Simulation summary

Calculations on Ti4Mo6CuC8As3 [Aem2] with r²SCAN yield a crystallographic density Dx of 7.14 g cm⁻³, a crystal binding energy relative to isolated atoms of 6.15 eV per atom and an electronic density of states at the Fermi level N(EF) of 0.259 per eV per atom.

With r2SCAN+rVV10, we obtain for SrNa₂Cl₄ [Cmcm] an occupation n_3p per Cl atom of 5.8 and an occupied Cl 3p band center relative to the valence band maximum of -1.14 eV.

Calculations on AlCuCOCl₄ [P1̄] (+1% strain along [100], no Poisson relaxation) with r2SCAN+D3(BJ) yield a lowest ω_opt(Γ) (< 0 if imaginary) of 31.43 cm-1.

Calculations on a Na-site vacancy in HfNa₂Si₂O₇ [P1̄] (crystallographic site 2i, (x, y, z) = (0.24, 0.39, 0.11)) with r2SCAN with HSE06 band edges (remark: further charges may be stable) yield a (0/-1) level relative to the valence band maximum of 1.39 eV and a (0/-1) level's depth below the conduction band minimum of 5.09 eV.